Computed values

* PtAu7 (Fm-3m), neutral Pt vacancy, 32-atom cell: r2SCAN average DOS within approximately ±0.4 eV of the Fermi level 0.289 states/eV per atom
* antiperovskite Mn3RhN: r2SCAN+SOC rhodium orbital moment m_orb for S ∥ a 0.012 μ_B
* benitoite-type KMgP3O9, potassium self-interstitial, at the allowed chemical potentials that minimize its formation energy: r2SCAN with HSE06 band edges (remark: further charges may be stable) E_form at the VBM (q = +1) -2.21 eV
* Pt3Ge2(001)/HfS2(0001) interface: r2SCAN+rVV10 shortest film–substrate distance 2.27 angstrom, interfacial dipole -0.35 eV
* Ba3ScSn2O9 (P-3m1, trigonal): r2SCAN magnetic moment per atom 0.1 Bohr magnetons per atom
* In6Bi (R-3, rhombohedral): r2SCAN density of states at the Fermi energy including spin-orbit interaction 0.49 per eV per atom
* V3NiIr2Ga2Al (Amm2, orthorhombic), 193Ir Mössbauer spectrum: r2SCAN iridium isomer shift referenced to metallic iridium 1.09 mm/s
* C9H7NO4Zn (C2/c, monoclinic): r2SCAN+rVV10 compression modulus 37 GPa
* Hf5MoFe4 (P4/mmm, tetragonal): r2SCAN+SOC magneto-crystalline anisotropy energy density K_MCA 0.75 MJ/m³, E_MAE 0.19 meV per magnetic atom
* Na3OsO4(OH)2 (P21/m, monoclinic): r2SCAN electron effective mass mn* (density of states) 11 m0, Nc at 300 K 9e+20 cm⁻³, gap to the next-higher conduction band in the same spin channel 0.00 eV, hole mass 29 m0, mdh* 18 m0, effective density of states for holes at T = 300 K 2e+21 cm⁻³
* Sc2FeAl8 (P4/mmm, tetragonal): r2SCAN partial DOS of Sc 3d states at EF per eV and Sc atom 0.46, partial DOS of Fe 3d states at EF per eV and Fe atom 0.72, partial DOS of Al 3p states at EF per eV and Al atom 0.16
* Au3VSe4 (P-43m, cubic): r2SCAN+rVV10 shifted to the HSE06 gap RI (long-wavelength limit) 3.06, high-frequency dielectric constant 9.36, 589 nm refractive index 4.74, direct absorption onset at α = 1 μm⁻¹ 1.73 eV, calculated absorption onset energy minus bandgap 0.34 eV, direct absorption onset at α = 10 μm⁻¹ 2.11 eV